DFT results

compound; space group; functional; result
InAs; P42/mnm; PET-OMat-S+D3(BJ) (machine-learned potential); unit cell volume (Z = 4) 241.8 Å³
Cd5S2Se3; Imm2; SOGGA; "volume of the conventional unit cell 530.4 Å³; number of formula units Z 2"
SnMgLaBr; P-3m1; r²SCAN+rVV10; unit-cell volume (Z = 2) 254.7 Å³
Ga4As3P; P-43m; GFN1-xTB (tight binding); "cell volume V 189.1 Å³; number of atoms in the cell 8; volume per atom 23.64 Å³"
rutile SnO2; -; DFT (PBEsol); "cell volume V 72.69 Å³; number of atoms in the cell 6"
Sn2MgAs2; R-3m; r2SCAN meta-GGA; "volume of the unit cell (hexagonal axes, Z = 3) 362.1 Å³; volume per atom 24.14 Å³"
ZnCdRbCsF6; F-43m; CAM-B3LYP; "conventional cell volume 642.6 Å³; number of atoms in the cell 40"
CuPaSi; P6_3/mmc; r2SCAN meta-GGA; "unit cell volume 109.4 Å³; number of formula units Z 2; volume per atom 18.24 Å³"
TiRhCu2Ni2; Imm2; DFT (PBEsol); unit cell volume (12 atoms) 143.8 Å³
AuSn2Sb7; R3m; DFT (PBEsol); unit cell volume (hexagonal axes, 30 atoms) 812.4 Å³
Mo7Nb; C2/m; DFT-LDA; cell volume (16 atoms) 245.5 Å³
Cu2CdSiS4; Ama2; DFT (PBEsol); volume of the conventional unit cell (32 atoms) 618.6 Å³
Zr3NbC4; Pm-3m; PET-OMat-S (machine-learned potential); "cell volume V 100.7 Å³; number of formula units Z 1; volume per atom 12.59 Å³"
Zn2Sn4Pb2SeS7; P1; DFT (PBEsol); "unit cell volume 387.7 Å³; number of formula units Z 1; volume per atom 24.23 Å³"
ferroelectric NaNO2; -; MACE-MPA-0+D3(BJ) (machine-learned potential); unit cell volume (8 atoms) 106.6 Å³
Bi3SbTe6; Cm; PET-OMAD-S+D3(BJ) (machine-learned potential); volume of the unit cell (Z = 2) 621.6 Å³
Fe3SbAs2O12; I4_1md; r²SCAN+U; "conventional cell volume 738.0 Å³; number of formula units Z 4"
BeLiP; P4/nmm; PET-OMAD-S (machine-learned potential); "unit cell volume (Z = 2) 76.53 Å³; volume per atom 12.76 Å³"
Ta2Sc4B6N3; P-3m1; r2SCAN meta-GGA; "unit-cell volume 152.2 Å³; number of atoms in the cell 15"
NaMnF5; P21; r²SCAN+U; unit cell volume (14 atoms) 181.7 Å³
SnO; Fm-3; r2SCAN meta-GGA; volume of the conventional unit cell (Z = 48) 3247 Å³
V3WSe8; Cm; rev-vdW-DF2; cell volume V (24 atoms) 477.2 Å³
body-centered cubic Sr; -; PET-OMAD-S (machine-learned potential); unit cell volume (2 atoms) 102.1 Å³
AgAuGaAlTe4; I-4; r2SCAN meta-GGA; "unit cell volume 485.9 Å³; number of formula units Z 2"